Simulation summary

trigonal TlGeAsO6 (#149) by r²SCAN => O quadrupolar coupling constant C_Q (absolute value) 7.59 MHz, maximum oxygen nuclear quadrupole resonance (NQR) frequency 2.20 MHz